DFT results

With r2SCAN with independent particles and HSE06's gap, we obtain for CdCN2 in #166 (gap: HSE06, wavelength: 589, thickness: 500) a high-frequency dielectric constant ε∞ in the independent-particle approximation of 4.09.